Simulation summary

monoclinic Na3Ce2PuS6 [No. 12]
functional: r²SCAN
avg. Bader vol. (Na): 9.7 Å³
avg. Bader vol. (Ce): 20.3 Å³
avg. Bader vol. (Pu): 20.7 Å³
avg. Bader vol. (S): 34.1 Å³

orthorhombic CuPdSbS3 [No. 19], V_S, 4a site (0.22, 0.13, 0.91), most favorable growth conditions for the defect
functional: r2SCAN with HSE06 band edges
defect formation energy at the valence band maximum (q = 0): 1.44 eV

tetragonal Ru2PtNi [No. 99]
functional: MACE-MPA-0 (machine-learned potential)
C44: 148.5 GPa
Poisson's ratio νH in the Hill approximation: 0.267
polycrystalline longitudinal sound velocity: 5.367 km/s
polycrystalline shear wave velocity: 3.026 km/s
Debye temperature derived from elastic moduli: 418.8 K

AlSb(110) (F-43m) on an InGaSb2(100) (P-4m2) [zincblende (110)] substrate, lattice match 2
functional: r2SCAN+rVV10 with dielectric-dependent hybrid r2SCAN band edges
remark: not checked against measurements
barrier height for holes going from AlSb to InGaSb2: -0.68 eV
barrier height for electrons going from InGaSb2 to AlSb: 0.95 eV

Nb4VW3 [Pmmm]
functional: r²SCAN
density: 12.1 g/cm³

tetragonal Cs2SnBr2F4 [No. 139]
functional: r2SCAN+rVV10
me*: 0.55 m_e

MgS0.1875Se0.8125/CdS0.875Se0.125 on ZnS0.3125Te0.6875(001)
functional: HSE06 + spin-orbit coupling
barrier height for electrons going from MgS0.1875Se0.8125 to CdS0.875Se0.125: -1.272 eV
barrier height for holes going from MgS0.1875Se0.8125 to CdS0.875Se0.125: -0.378 eV
calculated band gap of MgS0.1875Se0.8125: 3.612 eV
calculated band gap of CdS0.875Se0.125: 1.963 eV

CrB-type SrSi
functional: r²SCAN
density of states at the Fermi level: 0.28 per eV per atom

P-4m2 AlInP2(112) [zincblende (110)] on P-3m1 ZrSe2(0001), fit 2
functional: r2SCAN+rVV10 with HSE06 band edges
barrier height for holes going from AlInP2 to ZrSe2: -0.00857 eV
barrier height for electrons going from ZrSe2 to AlInP2: 1.33 eV

kirchhoffite (CsSi2BO6)
functional: r2SCAN shifted to the HSE06 gap
long-wavelength refractive index: 1.58
optical dielectric constant: 2.51
real part of the complex refractive index at 589 nm: 1.59
static electronic birefringence: 0.010
birefringence (λ = 589 nm): 0.010
Abbe value: 84

rhombohedral GdCuO2 [No. 166]
functional: r²SCAN
principal component of the electric field gradient at the gadolinium site: 25.0 ×10²¹ V/m²
(Vxx − Vyy)/Vzz at the Gd site: 0.00
magnitude of CQ(Gd): 767 MHz
maximum gadolinium nuclear quadrupole resonance (NQR) frequency: 384 MHz
principal component of the electric field gradient at the copper site: -9.08 ×10²¹ V/m²
(Vxx − Vyy)/Vzz at the Cu site: 0.00

monoclinic MnFeS3 [No. 11]
functional: r²SCAN
energy above hull (E_hull): 122 meV/atom
atomization energy per atom: 4.00 eV atom⁻¹
density: 4.01 g/cm³

tetragonal Ti9ZnIn2 [No. 123], Zn_Ti[0] (site 2 of 4), 24-atom supercell, referenced to the pure elements
functional: r²SCAN
E_f: 0.13 eV

triclinic SrCaMoTe4 [No. 2]
functional: r²SCAN
formation energy per atom: -0.99 eV atom⁻¹

cubic TiNb2 [No. 227], lattice fixed to that of TiW2
functional: GGA-PBEsol
density of states within about 0.2 eV of the Fermi energy: 1.851 states/eV per atom
direction-averaged Drude plasma frequency: 4.597 eV
ρ × λ (directional average): 6.695 10⁻¹⁶ Ω m²

cubic Ta6Cu8Be15 [No. 225]
functional: r²SCAN
avg. Bader vol. (Ta): 16.0 Å³
avg. Bader vol. (Cu): 17.7 Å³
avg. Bader vol. (Be): 4.9 Å³

orthorhombic CoGaGe [No. 62], As_Ge, x_As = 12.5%
functional: AM05
density of states within about 0.4 eV of the Fermi energy: 0.585 states/eV per atom

Li2YBiTe4 [P2/m]
functional: GGA-PBEsol
harmonic average of the effective mass of holes over crystal directions: 0.257 m_e
Hill-averaged shear modulus GH: 20.82 GPa
VRH-averaged elastic modulus E: 52.11 GPa
Poisson's ratio νH in the Hill approximation: 0.251
polycrystalline longitudinal sound velocity: 3.211 km/s

VNi2Al3 [P4/mmm]
functional: r²SCAN
ωp: 3.64 eV
rms band velocity at the Fermi level: 4.51 ×10⁵ m/s
product of electrical resistivity ρ and carrier mean free path λ: 17.6 ×10⁻¹⁶ Ω m²
smallest intraband plasma frequency: 2.77 eV
plasma frequency along the direction where it is highest: 4.01 eV
electrical resistivity times electron mean free path (ρ·λ) for transport along the best axis: 14.2 ×10⁻¹⁶ Ω m²

rhombohedral Ag2Ga3Al6 [No. 166], Cd_Ga (site 1 of 2), substitution level 1/12
functional: GGA-PBEsol
density of states within about 0.4 eV of the Fermi energy: 0.351 states/eV per atom

orthorhombic ordered Cd0.6Zn0.4Se0.4S0.4Te0.2 [No. 44]
functional: SevenNet-l3i5 (machine-learned potential)
polycrystalline shear wave velocity: 1.847 km/s
Debye temperature derived from elastic moduli: 206.5 K

orthorhombic Nb4CAs2 [No. 55]
functional: r²SCAN
principal component of the electric field gradient at the carbon site: -0.39 ×10²¹ V/m²
(Vxx − Vyy)/Vzz at the C site: 0.27
principal component of the electric field gradient at the arsenic site: 7.21 ×10²¹ V/m²
(Vxx − Vyy)/Vzz at the As site: 0.35
magnitude of CQ(As): 54.2 MHz
maximum arsenic nuclear quadrupole resonance (NQR) frequency: 27.7 MHz

Sr3PdSn3Bi2 [P-62m]
functional: HSE
calculated bandgap: 0.00 eV

monoclinic Y2HfO5 [No. 15]
functional: GGA-PBEsol
lowest optical phonon frequency at Γ (imaginary shown as negative): 93.78 cm-1
average ε∞: 4.271
polarization-averaged long-wavelength refractive index: 2.067

monoclinic SrSeO3 [No. 14], Y_Sr
functional: HSE
transition level ε(+1/-1) measured from the VBM: 3.65 eV
transition level ε(+1/-1) measured down from the CBM: 2.24 eV

F-43m GaSb(110) on I-42d CuAlTe2(110)
functional: r2SCAN+rVV10 with HSE06 band edges
barrier height for holes going from GaSb to CuAlTe2: 0.758 eV
barrier height for electrons going from CuAlTe2 to GaSb: -0.738 eV

ScAlO3 perovskite
functional: r2SCAN+rVV10
net magnetization: 0.00 μB/atom

cubic Sr [No. 225]
functional: Meep, on r2SCAN
wire-grid polarizer extinction ratio at 193 nm: -1.7 dB
wire-grid transmission for the passed polarisation at 193 nm: 11 %

triclinic MnZnF4 [No. 2]
functional: r2SCAN+rVV10
remark: not the ground state
atomic volume: 11.9 Å³/atom

monoclinic Pb2Pd(SeO3)2Cl2 [No. 14]
functional: r²SCAN
principal component of the electric field gradient at the lead site: 12.5 ×10²¹ V/m²
(Vxx − Vyy)/Vzz at the Pb site: 0.37
principal component of the electric field gradient at the selenium site: -35.0 ×10²¹ V/m²
(Vxx − Vyy)/Vzz at the Se site: 0.11
principal component of the electric field gradient at the chlorine site: 14.7 ×10²¹ V/m²
(Vxx − Vyy)/Vzz at the Cl site: 0.10

Sc2InSe [R-3m]
functional: MS-B86bl
density of states within about 0.4 eV of the Fermi energy: 0.476 states/eV per atom

cubic Er3Pd20P6 [No. 225]
functional: r²SCAN
λ at the reflectance dip: 410 nm
reflectivity at the dip: 39 %